Within DFT (r2SCAN), YPt2Ag (space group P4/mmm) is found to have a calculated band gap of 0.00 eV. ThRhIn (space group P-62m, no. 189) was studied in DFT (r2SCAN), where its calculated band gap equals 0.00 eV. SnGeO3 (space group R-3) was studied in hybrid DFT (HSE06), where its calculated band gap equals 2.81 eV. Na2(SH)I (space group P21/m) was studied in hybrid DFT (HSE06), where its calculated band gap equals 4.53 eV. Au9Ga2Bi (space group P6/mmm, no. 191) was studied in hybrid DFT (HSE06), where its calculated band gap equals 0.00 eV. Within hybrid DFT (HSE06), Na3CaMg3AlF14 (space group R-3m, no. 166) is found to have a calculated band gap of 9.34 eV. Within hybrid DFT (HSE06), In2Ga4PAs5 (space group P3m1, no. 156) is found to have a calculated band gap of 0.78 eV. Cs4K2BiAs (space group P-6m2) was studied in hybrid DFT (HSE06), where its calculated band gap equals 0.54 eV.